Computed values

chromium titanium selenide CrTi2Se4 in C2/m, No. 12; DFT-r2SCAN; modulus of the titanium nuclear quadrupole coupling e²Qq/h 10.3 MHz; highest pure quadrupole resonance frequency of titanium 2.16 MHz
magnesium chromium vanadium oxide Mg2CrV3O8 in R-3, No. 148; r²SCAN+U; modulus of the chromium nuclear quadrupole coupling e²Qq/h 0.437 MHz; highest pure quadrupole resonance frequency of chromium 0.218 MHz; Vzz(V) -7.68 ×10²¹ V/m²; (Vxx − Vyy)/Vzz at the V site 0.32; modulus of the vanadium nuclear quadrupole coupling e²Qq/h 9.65 MHz; highest pure quadrupole resonance frequency of vanadium 2.05 MHz